Computed values

CsNaZrS₃ [Cmcm] by r2SCAN+rVV10 -> unit cell volume (Z = 4) 682.8 Å³
LiAlSe₂ [P4̄m2] by DFT (r2SCAN) -> unit cell volume (Z = 1) 91.23 Å³
K₂Au₂SnTe₄ [C222] by DFT (r2SCAN) -> unit cell volume 599.8 Å³, number of formula units Z 2
PdGe₁₅Te₈Se₈ [P1] by DFT (r2SCAN) -> unit cell volume 812.8 Å³, number of formula units Z 1, volume per atom 25.40 Å³
CsTlCu₂O₂ [Pmn2₁] by r2SCAN+U -> unit cell volume (Z = 2) 269.6 Å³
KTaO₃ [Pm3̄m] by DFT (LDA) -> unit cell volume 61.91 Å³, number of atoms in the cell 5
FeCrB7C [Pm] by DFT-PBEsol -> unit cell volume 70.32 Å³, number of atoms in the cell 10
NaZrPO₅ [C2/c] by DFT (r2SCAN) -> unit cell volume (Z = 4) 410.1 Å³
LaAuZn [P6̄m2] by LAK -> unit cell volume (Z = 1) 74.44 Å³
α-PbO2-type GeO₂ by rigid-ion Morse (force field) -> unit cell volume 112.2 Å³, number of atoms in the cell 12, volume per atom 9.348 Å³
K₂MnV₂O₇ [P4̄2₁m] by PBE+U -> unit cell volume 435.6 Å³, number of atoms in the cell 24
infinite-layer SrCuO₂ [P4/mmm] by SevenNet-l3i5 (machine-learned potential) -> unit cell volume (Z = 1) 54.23 Å³
Pd₂In₃Sn [C2/m] by DFT (r2SCAN) -> unit cell volume 510.0 Å³, number of formula units Z 4, volume per atom 21.25 Å³
Nb₅RuSi₂ [P4̄m2] by r2SCAN+D3(BJ)-ATM -> unit cell volume (Z = 1) 125.7 Å³
La₂InGa [P4/mmm] by SCAN+rVV10 -> unit cell volume 113.8 Å³, number of formula units Z 1
HfTaCN [P4/mmm] by DFT (r2SCAN) -> unit cell volume (Z = 1) 45.48 Å³
Sn₂CSi [P2₁/m] by MACE-MPA-0 (machine-learned potential) -> unit cell volume 171.1 Å³, number of formula units Z 2
Mo₂SSe₃ [P3m1] by rev-vdW-DF2 -> unit cell volume 117.5 Å³, number of atoms in the cell 6, volume per atom 19.59 Å³
CuAu-ordered InGaP₂ [P4̄m2] by PET-MAD-S 1.6+D3(BJ) (machine-learned potential) -> unit cell volume 90.17 Å³, number of formula units Z 1
Er₃V₁₁B₄ [P6/mmm] by DFT-PBE -> unit cell volume 259.4 Å³, number of atoms in the cell 18, volume per atom 14.41 Å³
MgZnSe₂ [P1] by DFT-PBEsol -> unit cell volume 194.0 Å³, number of formula units Z 2
Ho₃SnN [Pm3̄m] by r2SCAN+rVV10 -> unit cell volume 105.9 Å³, number of formula units Z 1, volume per atom 21.18 Å³
KNaH2 [I41/amd] by rev-vdW-DF2 -> unit cell volume 291.0 Å³, number of atoms in the cell 16, volume per atom 18.19 Å³
KAgTlAlS₄ [I4̄] by PET-OMat-S (machine-learned potential) -> unit cell volume 431.5 Å³, number of atoms in the cell 16, volume per atom 26.97 Å³
Sr₃CaS₄ [P4/mmm] by mBEEF -> unit cell volume 216.3 Å³, number of atoms in the cell 8
In₆SbAs₅ [Cm] by DFT (r2SCAN) -> unit cell volume (Z = 2) 720.3 Å³
NaSbO₂F₂ [P2₁/c] by DFT (r2SCAN) -> unit cell volume (Z = 4) 302.9 Å³
K₆SbCl₃ [Pmn2₁] by r2SCAN+rVV10 -> unit cell volume 744.8 Å³, number of formula units Z 2
Hf₆GaBi₂ [P6̄2m] by SevenNet-l3i5 (machine-learned potential) (remark: doubtful: it relaxed to a cell whose proportions differ from the given one's by over 8%) -> unit cell volume 201.3 Å³, number of atoms in the cell 9
BaClF [P6₃/mmc] by r2SCAN0 -> unit cell volume 144.0 Å³, number of atoms in the cell 6
Ca3MgS4 [R-3m] by DFT (r2SCAN) -> unit cell volume (hexagonal axes, 24 atoms) 518.4 Å³
Cu2Au3Ge [P4/mmm] by DFT (r2SCAN) -> unit cell volume 94.62 Å³, number of atoms in the cell 6, volume per atom 15.77 Å³